1. Cs2CrUO6(IO3)2 in P21/c: r2SCAN formation energy relative to the convex hull 0.0 meV/atom, cohesive energy of the solid 4.32 eV atom⁻¹, density 4.88 g cm⁻³, formation enthalpy with spin-orbit coupling -1.716 eV atom⁻¹